| Formula | Symmetry | System | Functional | Result | lab value |
|---|---|---|---|---|---|
| tetragonal Al2ScInN4 | P4mm | - | HSEsol | theoretical bandgap 1.69 eV | - |
| C15 ZrW2 | - | +0.5% (110) biaxial strain | PBEsol | ρ 13.93 g/cc; mean NN distance 2.830 Å; shortest W–neighbor distance in the first coordination shell 2.667 Å; longest W–X distance (X = first-shell neighbor) 2.693 Å; strain perpendicular to the (110) plane -0.464 % | unstrained ZrW2 (Cu2Mg type, Fd-3m): density 14.31 g/cm³ |